## ZrAlO glass (atomic ratio Zr:Al:O = 18.2:18.2:63.6), Ta replacing Zr (Ta(Zr)), site-averaged
hybrid DFT (HSE06) results
remark: this method missed its lab check; a learned potential made the glass; only 3 of 6 sites gave a value
vertical defect level above Ev, charge state +1 to 0: 5.11 eV
Ec − E_vert(+1→0): 0.20 eV